Calculated properties

Task: estimate the r²SCAN+rVV10 result for triclinic C2H8Ag2ClN5O3S2 (space group P-1, no. 2).
Answer: volume of the conventional unit cell (46 atoms) 538.7 Å³

Task: estimate the PET-OMAD-S (machine-learned potential) result for tetragonal Cd2SSe (space group P4/mmm, no. 123).
Answer: volume of the conventional unit cell (4 atoms) 84.33 Å³